Calculated properties

At the DFT (r2SCAN) level, CaGeAs [Cmcm, No. 63] shows a conventional cell volume of 306.6 Å³ and a number of atoms in the cell of 12.
According to GFN1-xTB (tight binding), InB3P4 [P-4m2, No. 115] has a conventional cell volume of 120.2 Å³ and a number of atoms in the cell of 8.
According to PET-OMat-S (machine-learned potential), KLiAg3NBr2 [R3m] has a conventional cell volume (hexagonal axes, Z = 3) of 542.7 Å³.
According to DFT-PBEsol, TiCu6Al5 [Cmmm, No. 65] has a conventional cell volume (24 atoms) of 314.6 Å³ and a volume per atom of 13.11 Å³.